At the r²SCAN+rVV10 level, orthorhombic AlAgTeSe (I212121, orthorhombic) shows a heat capacity at constant volume (50 K) of 41.6 J/(mol K), a heat capacity at constant volume (100 K) of 66.8 J/(mol K), a heat capacity at constant volume (200 K) of 86.8 J/(mol K), a heat capacity at constant volume (298 K) of 93.2 J/(mol K), a heat capacity at constant volume (600 K) of 98.0 J/(mol K) and a heat capacity at constant volume (1000 K) of 99.2 J/(mol K). According to r2SCAN, SrAl4O7 (C2/c) has a heat capacity at constant volume (50 K) of 24 J/(mol K), a heat capacity at constant volume (100 K) of 73 J/(mol K), a heat capacity at constant volume (200 K) of 150 J/(mol K), a heat capacity at constant volume (298 K) of 200 J/(mol K), a heat capacity at constant volume (600 K) of 264 J/(mol K) and a heat capacity at constant volume (1000 K) of 286 J/(mol K). According to r2SCAN, tetragonal InMnAg2S4 (I-4, tetragonal) has a heat capacity at constant volume (50 K) of 71.2 J/(mol K), a heat capacity at constant volume (100 K) of 122.4 J/(mol K), a heat capacity at constant volume (200 K) of 170.4 J/(mol K), a heat capacity at constant volume (298 K) of 184.8 J/(mol K), a heat capacity at constant volume (600 K) of 196.0 J/(mol K) and a heat capacity at constant volume (1000 K) of 198.4 J/(mol K). According to r2SCAN, orthorhombic RhPTe (Pbca, orthorhombic) has a heat capacity at constant volume (50 K) of 13.2 J/(mol K), a heat capacity at constant volume (100 K) of 36.9 J/(mol K), a heat capacity at constant volume (200 K) of 59.7 J/(mol K), a heat capacity at constant volume (298 K) of 67.2 J/(mol K), a heat capacity at constant volume (600 K) of 72.9 J/(mol K) and a heat capacity at constant volume (1000 K) of 74.1 J/(mol K). At the r2SCAN level, Fe3Al2Si4 (Cmcm) shows a heat capacity at constant volume (50 K) of 13.5 J/(mol K), a heat capacity at constant volume (100 K) of 68.4 J/(mol K), a heat capacity at constant volume (200 K) of 152.1 J/(mol K), a heat capacity at constant volume (298 K) of 186.3 J/(mol K), a heat capacity at constant volume (600 K) of 214.2 J/(mol K) and a heat capacity at constant volume (1000 K) of 220.5 J/(mol K). At the r2SCAN level, orthorhombic InY3S6 (Pnnm, orthorhombic) shows a heat capacity at constant volume (50 K) of 54 J/(mol K), a heat capacity at constant volume (100 K) of 138 J/(mol K), a heat capacity at constant volume (200 K) of 209 J/(mol K), a heat capacity at constant volume (298 K) of 229 J/(mol K), a heat capacity at constant volume (600 K) of 244 J/(mol K) and a heat capacity at constant volume (1000 K) of 248 J/(mol K). According to r2SCAN, tetragonal Cu3AgO4 (P42/m, tetragonal) has a heat capacity at constant volume (50 K) of 32.0 J/(mol K), a heat capacity at constant volume (100 K) of 74.4 J/(mol K), a heat capacity at constant volume (200 K) of 132.0 J/(mol K), a heat capacity at constant volume (298 K) of 160.8 J/(mol K), a heat capacity at constant volume (600 K) of 188.0 J/(mol K) and a heat capacity at constant volume (1000 K) of 195.2 J/(mol K). At the r²SCAN+U level, monoclinic AlFeY2O6 (P21/c, monoclinic) shows a heat capacity at constant volume (50 K) of 18 J/(mol K), a heat capacity at constant volume (100 K) of 64 J/(mol K), a heat capacity at constant volume (200 K) of 145 J/(mol K), a heat capacity at constant volume (298 K) of 189 J/(mol K), a heat capacity at constant volume (600 K) of 231 J/(mol K) and a heat capacity at constant volume (1000 K) of 243 J/(mol K). At the r²SCAN+rVV10 level, orthorhombic FeCsS2 (Immm, orthorhombic) shows a heat capacity at constant volume (50 K) of 38.4 J/(mol K), a heat capacity at constant volume (100 K) of 61.2 J/(mol K), a heat capacity at constant volume (200 K) of 83.6 J/(mol K), a heat capacity at constant volume (298 K) of 91.6 J/(mol K), a heat capacity at constant volume (600 K) of 97.6 J/(mol K) and a heat capacity at constant volume (1000 K) of 98.8 J/(mol K). According to r²SCAN+U, orthorhombic Mn4LiO8 (P212121, orthorhombic) has a heat capacity at constant volume (50 K) of 16 J/(mol K), a heat capacity at constant volume (100 K) of 58 J/(mol K), a heat capacity at constant volume (200 K) of 162 J/(mol K), a heat capacity at constant volume (298 K) of 228 J/(mol K), a heat capacity at constant volume (600 K) of 295 J/(mol K) and a heat capacity at constant volume (1000 K) of 313 J/(mol K). According to r2SCAN, orthorhombic Sn3Fe2Mn (Cmmm, orthorhombic) has a heat capacity at constant volume (50 K) of 45.0 J/(mol K), a heat capacity at constant volume (100 K) of 98.4 J/(mol K), a heat capacity at constant volume (200 K) of 132.6 J/(mol K), a heat capacity at constant volume (298 K) of 141.6 J/(mol K), a heat capacity at constant volume (600 K) of 147.6 J/(mol K) and a heat capacity at constant volume (1000 K) of 148.8 J/(mol K). At the r2SCAN level, tetragonal Ni2Zr9P4 (P4/mbm, tetragonal) shows a heat capacity at constant volume (50 K) of 74 J/(mol K), a heat capacity at constant volume (100 K) of 207 J/(mol K), a heat capacity at constant volume (200 K) of 314 J/(mol K), a heat capacity at constant volume (298 K) of 344 J/(mol K), a heat capacity at constant volume (600 K) of 366 J/(mol K) and a heat capacity at constant volume (1000 K) of 372 J/(mol K).